Calculated properties

crystal  symmetry  functional  result
tetragonal YFe2SiB  I4mm, #107  r2SCAN meta-GGA  shortest Fe–B bond length 2.21 Å; shortest Si–B bond length 2.28 Å; shortest Y–B bond length 2.79 Å
orthorhombic Ca2SiSe4  Ama2, #40  r2SCAN+rVV10  shortest Si–Se bond length 2.27 Å; shortest Ca–Se bond length 2.84 Å
monoclinic Sr2PuBr6  C2/m, #12  r2SCAN+rVV10  shortest Pu–Br bond length 3.01 Å; shortest Sr–Br bond length 3.04 Å
monoclinic KLuGe2O6  C2/c, #15  r2SCAN meta-GGA  shortest Ge–O bond length 1.72 Å; shortest Lu–O bond length 2.14 Å; shortest K–O bond length 2.72 Å
Gd3Mg3HgIn2  P-62m  r2SCAN meta-GGA  shortest Mg–Hg bond length 2.94 Å; shortest Mg–In bond length 2.94 Å; shortest Gd–Hg bond length 3.16 Å
monoclinic In2VF6  P2_1/c, #14  r2SCAN+U  shortest V–F bond length 1.91 Å; shortest In–F bond length 2.24 Å
rhombohedral Pa2O4F  R-3m, #166  r2SCAN meta-GGA  shortest Pa–O bond length 2.27 Å; shortest Pa–F bond length 2.30 Å
tetragonal CaCeBi  I4/mmm, #139  r2SCAN+rVV10  shortest Ce–Ce distance 3.24 Å; shortest Ca–Bi bond length 3.25 Å
GdCu2In  Fm-3m  r2SCAN meta-GGA  shortest Cu–In bond length 2.87 Å; shortest Gd–Cu bond length 2.87 Å
LuN  Fm-3m  r2SCAN meta-GGA  shortest Lu–N bond length 2.37 Å
monoclinic Y4Cu2Ga5  P2/m, #10  r2SCAN meta-GGA  shortest Cu–Cu distance 2.49 Å; shortest Cu–Ga bond length 2.63 Å; shortest Ga–Ga distance 2.72 Å; shortest Y–Cu bond length 2.91 Å
orthorhombic SrMg7Al5  Imm2, #44  r2SCAN meta-GGA  shortest Al–Al distance 2.80 Å; shortest Mg–Al bond length 2.88 Å; shortest Mg–Mg distance 2.92 Å; shortest Sr–Mg bond length 3.47 Å
orthorhombic In2Bi  Cmcm, #63  r2SCAN+rVV10  shortest In–Bi bond length 3.09 Å; shortest In–In distance 3.09 Å
orthorhombic Fr2CrS2  Ibam, #72  r2SCAN+rVV10  shortest Cr–S bond length 2.40 Å; shortest Fr–S bond length 3.56 Å
tetragonal BaGa4  I4/mmm, #139  r2SCAN meta-GGA  shortest Ga–Ga distance 2.61 Å; shortest Ba–Ga bond length 3.49 Å
orthorhombic Ti4MnN2  Cmcm, #63  r2SCAN meta-GGA  shortest Ti–N bond length 2.07 Å; shortest Ti–Mn bond length 2.41 Å
monoclinic KCdVBr6  C2/c, #15  r2SCAN+U+rVV10  shortest V–Br bond length 2.54 Å; shortest Cd–Br bond length 2.75 Å; shortest K–Br bond length 3.21 Å
orthorhombic Zn2VO4(OH)  Pnma, #62  r2SCAN meta-GGA  shortest O–H bond length 0.97 Å; shortest V–O bond length 1.65 Å; shortest Zn–O bond length 1.94 Å
orthorhombic CaMg2Zn  Cmcm, #63  r2SCAN meta-GGA  shortest Mg–Zn bond length 2.81 Å; shortest Ca–Zn bond length 3.14 Å
monoclinic Li2ZnGeS4  Pc, #7  r2SCAN meta-GGA  shortest Ge–S bond length 2.22 Å; shortest Zn–S bond length 2.32 Å; shortest Li–S bond length 2.39 Å
orthorhombic IrAsSe  Pbca, #61  r2SCAN meta-GGA  shortest Ir–As bond length 2.43 Å; shortest As–Se bond length 2.46 Å
monoclinic Fr2Hg3Cl8  Cm, #8  r2SCAN+rVV10  shortest Hg–Cl bond length 2.36 Å; shortest Fr–Cl bond length 3.49 Å
hexagonal Mn3FeN3  P6_3/mmc, #194  r2SCAN meta-GGA  shortest Fe–N bond length 1.89 Å; shortest Mn–N bond length 1.97 Å
triclinic C6H18HgMnN4Sb2Se5  P-1, #2  r2SCAN+rVV10  shortest N–H bond length 1.02 Å; shortest H–C bond length 1.09 Å; shortest N–C bond length 1.47 Å; shortest N–Mn bond length 2.16 Å; shortest Sb–Se bond length 2.56 Å; shortest Mn–Se bond length 2.59 Å
triclinic Li3Mn3Ti2O10  P-1, #2  r2SCAN+U  shortest Ti–O bond length 1.81 Å; shortest Li–O bond length 1.91 Å; shortest Mn–O bond length 1.92 Å
trigonal Cs3Y(BO3)2  P-3m1, #164  r2SCAN meta-GGA  shortest B–O bond length 1.39 Å; shortest Y–O bond length 2.30 Å; shortest Cs–O bond length 2.95 Å
trigonal Pa2CI2  P-3m1, #164  r2SCAN+rVV10  shortest Pa–C bond length 2.53 Å; shortest Pa–I bond length 3.15 Å
orthorhombic Ba2FeInO5  Imma, #74  r2SCAN+U  shortest Fe–O bond length 1.85 Å; shortest In–O bond length 2.14 Å; shortest Ba–O bond length 2.63 Å
tetragonal Ti2CrSi2  P4/mbm, #127  r2SCAN meta-GGA  shortest Si–Si distance 2.36 Å; shortest Cr–Si bond length 2.49 Å; shortest Ti–Si bond length 2.51 Å
orthorhombic monoamminelithium chloride (Li(NH3)Cl)  Cmc2_1, #36  r2SCAN+rVV10  shortest N–H bond length 1.02 Å; shortest Li–N bond length 2.02 Å; shortest Li–Cl bond length 2.39 Å
cubic Li2CdPb  Fm-3m, #225  r2SCAN meta-GGA  shortest Li–Cd bond length 2.94 Å; shortest Li–Pb bond length 2.94 Å
TiRuIrAl  F-43m  r2SCAN meta-GGA  shortest Ru–Al bond length 2.62 Å; shortest Ti–Ir bond length 2.62 Å; shortest Ti–Ru bond length 2.62 Å